DFT results

r2SCAN gives a F_{i} center in orthorhombic dinickel silicide a F binding energy (one added atom) of -0.88 eV, a volume occupied by a single inserted F atom of 16.2 Å³ and a change in total magnetization of the cell upon insertion of one F atom of 0.00 μB.